We ran PET-OMAD, harmonic, at constant volume, on a structure that the potential relaxed and DFT didn't on Ca3Cu2N3 (I4/mmm, #139) and found that its MLIP harmonic C_V(298 K) is 168.0 J/(mol K).
When Li3Ge (Fm-3m, #225) is calculated with PET-MAD, harmonic, at constant volume, on a structure that the potential relaxed and DFT didn't, the MLIP harmonic C_V(298 K) is 85.2 J/(mol K).